First-principles data

r2SCAN gives Ru<sub>2</sub>PdZn<sub>9</sub> (space group P4/mmm, no. 123) (remark: metallic, and in good metals electrons carry most of the heat) a K/G of 3.83, a longitudinal acoustic velocity of 4.65 km/s, a v<sub>t</sub> of 2.05 km/s, a mean sound velocity v<sub>m</sub> of 2.31 km/s, a Debye temperature of 288 K and a minimal lattice thermal conductivity (k<sub>min</sub>) of 0.86 W/m·K. r2SCAN gives Sc2Co2Si (space group Immm) a site-resolved magnetic moment (Sc) of -0.26 μB and a site-resolved magnetic moment (Co) of 1.06 μB. r2SCAN+U predicts that C-type vanadium(III) metaphosphate has a modulus of rigidity of 47.9 GPa, a Young modulus of 112 GPa, a Poisson's ratio of 0.17, a density of 2.99 g/cm^3, a bulk modulus B of 55.6 GPa and an A<sub>U</sub> of 0.27. PBEsol predicts that neutral interstitial hydrogen in Ti<sub>4</sub>Pt<sub>3</sub> (space group R-3, no. 148) (28-site supercell, μ_Ti at the Ti-rich limit) has an E<sub>f</sub> of -0.08 eV. r2SCAN predicts that Eu3(BO3)2 (space group C2/c) has a cohesive energy per atom of 6.32 eV per atom and a density of 6.43 g/cm^3. Experiment gives Eu3(BO3)2 (rhombohedral, R-3c) a density of 6.31 g/cm³ (single crystal). PBEsol predicts that CdZn<sub>6</sub>S<sub>7</sub> (space group R3m, no. 160) has a lowest optical phonon frequency at Γ (imaginary shown as negative) of 31.86 1/cm, an orientationally averaged electronic relative permittivity ε<sub>r</sub>,∞ of 6.173 and a polarization-averaged long-wavelength refractive index of 2.485. r2SCAN gives ZrTi2B6 (space group P6/mmm) a bulk modulus of 252 GPa. HSE06 + SOC gives mobile holes (h⁺) in Cu<sub>2</sub>HfTe<sub>3</sub> (space group C2/m, no. 12) a maximum power factor divided by relaxation time at room temperature with a Seebeck coefficient magnitude of at least 100 μV/K of 3.0 ×10¹⁰ W/(m K² s), a maximum power factor divided by relaxation time at 600 K with a Seebeck coefficient magnitude of at least 100 μV/K of 7.7 ×10¹⁰ W/(m K² s) and a maximum power factor divided by relaxation time at 900 K with a Seebeck coefficient magnitude of at least 100 μV/K of 17 ×10¹⁰ W/(m K² s).